Calculated properties

* C13H9NO2 (space group P21): r²SCAN+rVV10 electron density of states mass 6.6 m_e, effective density of conduction states at 300 K 4.3e+20 per cm³, distance to the next conduction band 0.00 eV, hole mass 4.4 m_e, hole density of states mass 7.2 m_e, effective density of valence states at 300 K 4.8e+20 per cm³
* In2(CN2)3 (space group R-3c): hybrid DFT (HSE06) calculated least direct gap 3.37 eV
* orthorhombic YCuS2(100)/monoclinic SrGeO3(10-1) heterointerface: r²SCAN+rVV10 with HSE06 band edges valence offset (film less substrate) 3.03 eV, conduction offset (film less substrate) 0.411 eV
* silver hexafluorotitanate (space group P42/mnm), Ti-site Nb: r²SCAN with HSE06 band edges (remark: further charges may be stable) unpaired electrons (charge +1) 0.00, unpaired electrons (charge 0) 1
* CdGaPS (space group R3m), at 300 K: DFT (r2SCAN) cubic forces at classical thermal displacements percent of harmonic 19, four phonon percent of heat carrying phonons scattering 17, tunnelling percent of conductivity 0.00
* CaSc4Se5 (space group C2/m): DFT (r2SCAN) field gradient Vzz (Ca) 0.27 ×10²¹ V/m², field gradient's asymmetry (Ca) 0.22, quadrupole coupling size (Ca) 0.270 MHz, highest NQR line (Ca) 0.058 MHz
* K2LiInAs2 (space group Cmce): r²SCAN+rVV10 formation energy -0.72 eV/atom
* Ti5Rh4Ir (space group P4/mmm): DFT (r2SCAN) colour CIELAB (L*) 76, colour CIELAB (a*) 3, colour CIELAB (b*) -1, colour CIELAB (C*) 3
* Mg30NiTiO32 (space group P4/mmm): r²SCAN+U shifted to the HSE06 gap refractive index at 589 nm (across c) 1.72, refractive index at 589 nm (along c) 1.79
* SrCaSi (space group Pnma), Ca-site La: r²SCAN with HSE06 band edges (remark: further charges may be stable) transition level above valence band (+1/0) 0.85 eV, transition level below conduction band (+1/0) 0.01 eV
* Hf2Si3(111) (space group Pmmn): r²SCAN+rVV10 work function 4.44 eV
* chromium gallium carbide (space group P63/mmc): r²SCAN+D4 volume 11.7 Å³/atom
* Gd3NbO7 (space group P-1): DFT (r2SCAN) electrons per atom (filled shells, Gd 5d) 1.2, band centre from the valence band top (filled shells, Gd 5d) -2.52 eV, electrons per atom (filled shells, Gd 4f) 7.1, band centre from the valence band top (filled shells, Gd 4f) -2.23 eV, electrons per atom (filled shells, Nb 4d) 2.5, band centre from the valence band top (filled shells, Nb 4d) -3.88 eV
* TiRh4Zn2Al (space group P4/mmm): DFT (r2SCAN) (remark: metallic, and in good metals electrons carry most of the heat) electronic thermal conductivity by Wiedemann Franz at 300 K 110 W/(m K), bulk over shear modulus 2.11, longitudinal sound speed 6.01 km/s, transverse sound speed 3.24 km/s, mean sound speed 3.61 km/s, Debye temperature 452 K, minimum lattice thermal conductivity 1.2 W/(m K)
* h-iron(II,III) oxide(001) (space group Cmcm), FeO-terminated, with O beneath and, on the other side, O-terminated, with Fe beneath: r²SCAN+U mean surface energy 1.08 J/m², mean tensile surface stress averaged over directions -1.6 N/m
* La4SiSe2S (space group P2/m): r²SCAN+rVV10 formation energy -2.00 eV/atom
* In3WO6 (space group P2/c): DFT (r2SCAN) density 8.05 g/cm³, energy above competing phases 224 meV/atom, cohesive energy 4.87 eV/atom, states at Fermi level 0.17 per eV per atom
* CoNi2Ir (space group Cm): DFT (r2SCAN) magnetisation 0.98 T, spin polarisation at Fermi level -55 %
* Ag2NiMnO4 (space group P2/c): r²SCAN+U (remark: without LO-TO splitting) highest zone-center phonon 641 cm-1
* ZrPt8Al2 (space group Immm): DFT (r2SCAN) plasma frequency 3.84 eV, rms Fermi velocity 4.08 ×10⁵ m/s, resistivity times mean free path 15.5 ×10⁻¹⁶ Ω m², lowest plasma frequency 3.34 eV, highest plasma frequency 4.20 eV, resistivity times mean free path along best axis 14.1 ×10⁻¹⁶ Ω m²
* In2GeSe4 (space group C2/m): r²SCAN+rVV10 energy above hull 64 meV/atom, cohesive energy 3.38 eV/atom, density 5.89 g/cm³
* Zr30BeIn4CBi18 (space group P-31m), (10-10) surface: DFT (r2SCAN) work function 4.00 eV
* W3Ir (space group P63/mmc): DFT (r2SCAN) formation energy 0.17 eV/atom
* Cr2TaS6 (space group C2/m): r²SCAN+rVV10 mean Bader basin volume (Cr) 9.1 Å³, mean Bader basin volume (Ta) 11.5 Å³, mean Bader basin volume (S) 23.7 Å³